First-principles data

* SeI3 [C2/m]: r²SCAN+rVV10 shifted to the HSE06 gap refractive index in the long-wavelength limit 3.02, ion-clamped dielectric constant 9.12, refractive index n (λ = 589 nm) 4.41, Δn(λ → ∞) 1.620, optical birefringence at 589 nm 3.463, direct-transition absorption onset at α = 1 × 10⁴ cm⁻¹ 2.14 eV
* InGa2 [I4/mmm]: r²SCAN EFG tensor eigenvalue Vzz for In 1.11 ×10²¹ V/m², EFG asymmetry (In) 0.00, magnitude of e²qQ/h at the In site 20.7 MHz, frequency of the uppermost In NQR line 3.45 MHz, EFG tensor eigenvalue Vzz for Ga -1.07 ×10²¹ V/m², EFG asymmetry (Ga) 0.00
* Sc2TiNi2 [P4/mbm]: r²SCAN ε2 at 0.5 eV excluding the intraband (Drude) term 55, ε2 at 0.75 eV excluding the intraband (Drude) term 43, ε2 at 1 eV excluding the intraband (Drude) term 37, ε2 at 1.25 eV excluding the intraband (Drude) term 32, ε2 at 1.5 eV excluding the intraband (Drude) term 26, ε2 at 2 eV excluding the intraband (Drude) term 19
* CuGa2Al6 [Immm]: r²SCAN absorption cross section per unit volume of a small sphere in water from 400 to 700 nm 5.1 μm²/μm³, absorption cross section per unit volume of a small sphere in water from 700 to 1350 nm 5.2 μm²/μm³